Computed values

## triclinic Tl2Mn2Br7 in P-1
r²SCAN+U+rVV10 results
net magnetic moment: 0.00 μB per formula unit

## monoclinic ZnCrF5 in C2/c
r²SCAN+U results
net magnetic moment: 3.00 μB per formula unit

## tetragonal NaSn2Cl5 in I4/mcm
r²SCAN+rVV10 results
net magnetic moment: 0.00 μB per formula unit

## monoclinic GeSiS3 in Pc
r²SCAN+rVV10 results
net magnetic moment: 0.00 μB per formula unit

## Y2TiN2 in P63/mmc
r²SCAN results
net magnetic moment: 1.4 μB per formula unit

## monoclinic Hf2WO6 in C2/m
r²SCAN+U+rVV10 results
net magnetic moment: 0.00 μB per formula unit

## triclinic Ta3Co2Ru4B6 in P1
r²SCAN results
net magnetic moment: 0.47 μB per formula unit

## tetragonal CrF2 in P4_2/mnm
r²SCAN results
net magnetic moment: 4.00 μB per formula unit

## orthorhombic DyPtAu in Pnma
r²SCAN results
remark: 4f moments left out
net magnetic moment: 0.00 μB per formula unit

## tetragonal CaMn2P2 in I4/mmm
HSE results
remark: other calculations of this phase find no net moment
net magnetic moment: 3.62 μB per formula unit

## trigonal Au4Cd3Zn in P-3m1
r²SCAN results
net magnetic moment: 0.00 μB per formula unit

## La4Rh2Au in I-42d
r²SCAN+rVV10 results
net magnetic moment: 0.00 μB per formula unit

## orthorhombic NbCrB4 in Immm
r²SCAN results
net magnetic moment: 0.00 μB per formula unit

## tetragonal TaW8 in I4/mmm
r²SCAN results
net magnetic moment: 0.00 μB per formula unit

## SrBi2Se2S2 in R-3m
HSE06+D3 results
net magnetic moment: 0.00 μB per formula unit

## monoclinic Cu3Mn2SbO6 in C2/m
r²SCAN results
net magnetic moment: 0.00 μB per formula unit

## triclinic Ag16Hg8Ge7WS32 in P1
r²SCAN results
remark: the magnetic order is undecided
net magnetic moment: 1.97 μB per formula unit

## hexagonal Na4Au3 in P6/mmm
r²SCAN results
net magnetic moment: 0.00 μB per formula unit

## monoclinic MnAl2Si in P2_1/c
r²SCAN results
net magnetic moment: 0.00 μB per formula unit

## cubic BaCu3Sn4O12 in Im-3
r²SCAN+U results
net magnetic moment: 3.0 μB per formula unit

## monoclinic BiMnO3 in C2/c
LAK results
net magnetic moment: 4.0 μB per formula unit

## cubic Cs2MgFe(CN)6 in Fm-3m
r²SCAN results
net magnetic moment: 0.00 μB per formula unit

## Re2Mn3Be in Cmcm
r²SCAN results
net magnetic moment: 0.00 μB per formula unit

## cubic Ru5Rh3 in Im-3m
r²SCAN results
remark: another spin order may be lower
net magnetic moment: 9.89 μB per formula unit